delafossite AgO2Sc (11-20) (R-3m), outermost layer AgO2Sc, subsurface AgO2Sc, from the bulk band edges / HSE06 / surface ionization energy: 5.51 eV
Ru2FePd5 (I4/mmm) / r²SCAN (remark: not the ground state; doubtful) / elastic constant C44: 108.4 GPa / Poisson's ratio (Hill average): 0.278 / longitudinal speed of sound in a polycrystal: 4.832 km/s / transverse speed of sound in a polycrystal: 2.681 km/s / elastic Debye temperature: 365.7 K
orthorhombic Sr3Zn8 intermetallic (Immm) / r²SCAN / interband ε2 (3 eV): 4.1 / interband ε2 (5 eV): 3.7
monoclinic fergusonite lutetium orthoniobate, Ce_Lu / r2SCAN with HSE06 band edges (remark: further charges may be stable) / unpaired electrons (charge +1): 0.00 / unpaired electrons (charge 0): 1
monoclinic La4Co2Cd3 intermetallic (P2/m) / r²SCAN / nearest neighbours (Co–Co): 2.36 Å / nearest neighbours (La–Co): 2.87 Å / nearest neighbours (Cd–Cd): 3.06 Å / nearest neighbours (Co–Cd): 3.12 Å
tetragonal Cl5Cs2ORe (I4mm) / r2SCAN+rVV10 / energy above hull: 51 meV/atom / cohesive energy: 3.84 eV/atom / density: 4.19 g/cm³ / formation energy with spin-orbit coupling: -1.730 eV/atom
monoclinic Sr5Ag2 intermetallic (C2/c) / r²SCAN / elastic constant (C46): -1.7 GPa
MgFeF4 (P-1) / r2SCAN+U / shear modulus: 35.2 GPa / Young's modulus: 90.4 GPa / Poisson ratio: 0.28 / density: 3.74 g/cm³ / hydrostatic bulk modulus: 58.4 GPa / universal anisotropy index: 1.6
hexagonal HoCuIn intermetallic (P-62m), (10-10) surface plane, outermost layer In, subsurface Cu / r²SCAN / work function: 4.37 eV
cubic LaGa intermetallic (Pm-3m) / r²SCAN / nearest neighbours (La–Ga): 3.27 Å
monoclinic Ca4Ta2O9 (calcium tantalum oxide) (P2_1/c), F_O, Wyck. 4e, frac. coords 0.2 0.7 0.63, defect's lowest-energy growth limit / r2SCAN with HSE06 band edges (remark: further charges may be stable) / formation energy with Fermi level at valence band top (charge +1): -3.60 eV / formation energy with Fermi level at valence band top (charge 0): 1.23 eV
RbBeBr3 (C2/m) / r2SCAN + SOC / valence spin splitting: 0.00 meV / valence spin splitting coefficient α: 0.00 eV Å / conduction spin splitting: 0.00 meV / conduction spin splitting coefficient α: 0.00 eV Å
Pt3Sn(111) on top of polar orthorhombic hafnia-structured ZrO2(110) / r2SCAN+rVV10 (remark: this method failed a lab check: a work of adhesion's change between two substrates) / work of separation: 1.50 J/m² / work of adhesion (at most twice the metal's surface energy): 1.50 J/m² / contact angle: 97 degrees
orthorhombic BaLu2S4 (barium lutetium sulfide) (Pnma) / r²SCAN / shear modulus: 38.9 GPa / Young's modulus: 98.2 GPa / Poisson ratio: 0.26 / density: 5.93 g/cm³ / hydrostatic bulk modulus: 68.2 GPa / universal anisotropy index: 0.07 [observed: density = 5.99 g/cm³ (CaFe2O4 type, X-ray density)]
tetragonal Hf2ZrPd3 intermetallic (P4/mmm) / r²SCAN / mean Bader basin volume (Hf): 13.7 Å³ / mean Bader basin volume (Zr): 16.4 Å³ / mean Bader basin volume (Pd): 22.3 Å³
CdSe (Fm-3m) / HSE06 (remark: doubtful) / computed band gap: 0.38 eV [observed: CdSe (hexagonal, P63mc): band gap = 1.7 eV]